| formula | method | average linear CTE at room temperature [10⁻⁶/K] | Grüneisen constant γ at room temperature | Cp(300 K) [J/(mol K)] | S_298.15 [J/(mol K)] |
|---|---|---|---|---|---|
| B2 MgY | GGA-PBEsol | 14.06 | 1.193 | 49.78 | 73.64 |